MgGeSb2 [I-42d] by r2SCAN+rVV10 → stiffness coefficient c11 67.8 GPa, stiffness coefficient c12 36.1 GPa, stiffness coefficient c13 38.1 GPa, stiffness coefficient c33 58.0 GPa, stiffness coefficient c44 28.7 GPa, stiffness coefficient c66 24.6 GPa